Simulation summary

Compound, Symmetry, Method, Result
Ca3As2O8, "R-3m, No. 166", DFT (PBEsol), "unit cell volume (hexagonal axes, Z = 3) 490.5 Å³"
rhombohedral perovskite potassium niobate, -, DFT (PBE), unit cell volume (hexagonal axes) 201.1 Å³; number of formula units Z 3
ScAgIn2, "Fm-3m, No. 225", r²SCAN-L, unit cell volume 344.2 Å³; number of formula units Z 4
Ni3In2O6, "C2/m, No. 12", r²SCAN+U, unit cell volume 246.0 Å³; number of formula units Z 2
Sn2Ge3Pb3, "P3m1, No. 156", DFT (PBE), unit cell volume (8 atoms) 271.7 Å³; volume per atom 33.96 Å³
NaPb, P4/mmm, DFT (PBEsol), unit cell volume 55.01 Å³; number of atoms in the cell 2; volume per atom 27.51 Å³
cubic cesium tin bromide, "Pm-3m, No. 221", PET-OMat-S (machine-learned potential), unit cell volume 205.5 Å³; number of formula units Z 1
Rb4HFBr2, "P2/m, No. 10", SevenNet-0 (machine-learned potential), unit cell volume (8 atoms) 275.8 Å³; volume per atom 34.48 Å³